{"formula": "CaCu₅", "sg": "P6/mmm", "xc": "r2SCAN meta-GGA", "cell volume V [Å³]": 88.94, "number of formula units Z": 1, "volume per atom [Å³]": 14.82}
{"formula": "SrSi₂S₅", "sg": "R3̄c", "xc": "r2SCAN meta-GGA", "cell volume V (hexagonal axes, 192 atoms) [Å³]": 4568, "volume per atom [Å³]": 23.79}
{"formula": "Zr₂SiN₄", "sg": "Pmma", "xc": "r2SCAN meta-GGA", "cell volume V [Å³]": 166.0, "number of atoms in the cell": 14}
{"formula": "AlNi", "sg": "Cmmm", "xc": "BEEF-vdW", "cell volume V (Z = 6) [Å³]": 171.4, "volume per atom [Å³]": 14.29}
{"formula": "Zn₄CdS₃Se₂", "sg": "Cm", "xc": "Stillinger-Weber (force field)", "cell volume V [Å³]": 440.9, "number of formula units Z": 2}
{"formula": "LiYbAs", "sg": "P6₃/mmc", "xc": "DFT (PBE)", "cell volume V (6 atoms) [Å³]": 120.0}
{"formula": "AgLaO₂", "sg": "R3̄m", "xc": "r2SCAN meta-GGA", "cell volume V (hexagonal axes) [Å³]": 233.3, "number of formula units Z": 3}
{"formula": "AlBN₂", "sg": "P3m1", "xc": "MACE-MPA-0+D3(BJ) (machine-learned potential)", "cell volume V (4 atoms) [Å³]": 32.46, "volume per atom [Å³]": 8.115}
{"formula": "V₆InSb", "sg": "Pm3̄", "xc": "r2SCAN meta-GGA", "cell volume V [Å³]": 119.6, "number of atoms in the cell": 8}
{"formula": "CsLiHgCl4", "sg": "I222", "xc": "HSEsol", "cell volume V (Z = 2) [Å³]": 450.4}
{"formula": "Cs₂Au₂Br₅I", "sg": "Fmm2", "xc": "DFT (PBE)", "cell volume V [Å³]": 1550, "number of atoms in the cell": 40}
{"formula": "Sr2NiFeO6", "sg": "Fm-3m", "xc": "r2SCAN meta-GGA", "cell volume V (Z = 4) [Å³]": 439.2}
{"formula": "Y3Sc2InSb6", "sg": "P3m1", "xc": "PET-OMAD-S (machine-learned potential)", "cell volume V [Å³]": 325.8, "number of formula units Z": 1, "volume per atom [Å³]": 27.15}
{"formula": "Mg₄Cu₃Bi₄", "sg": "P4̄m2", "xc": "r2SCAN meta-GGA", "cell volume V [Å³]": 249.6, "number of formula units Z": 1}
{"formula": "Al₃NP₂", "sg": "P6₃mc", "xc": "PET-OMAD-S (machine-learned potential)", "cell volume V (Z = 2) [Å³]": 202.1}
{"formula": "KF3", "sg": "I4/mcm", "xc": "HSE06 hybrid DFT", "cell volume V [Å³]": 264.3, "number of atoms in the cell": 16, "volume per atom [Å³]": 16.52}